{"formula": "NaLi3Be2Te2S2", "sg": "Cm", "xc": "HSE06 hybrid DFT", "volume of the unit cell [Å³]": 387.2, "number of atoms in the cell": 20}
{"formula": "Ni3TeO6", "sg": "R3", "xc": "revPBE", "volume of the unit cell (hexagonal axes, Z = 3) [Å³]": 327.9}
{"formula": "ZnCuMg4", "sg": "I422", "xc": "HSE12", "volume of the unit cell [Å³]": 228.9, "number of formula units Z": 2}
{"formula": "Ag2MgBa3", "sg": "P4/mmm", "xc": "GGA-PBEsol", "volume of the unit cell (6 atoms) [Å³]": 205.2, "volume per atom [Å³]": 34.21}